Simulation summary

Compound; Functional; Valence offset (film less substrate) [eV]; Conduction offset (film less substrate) [eV]
LaP (100) [Fm-3m] on top of SiS2 (010) [Ibam]; r²SCAN+rVV10 with HSE06 band edges; 2.77; -1.03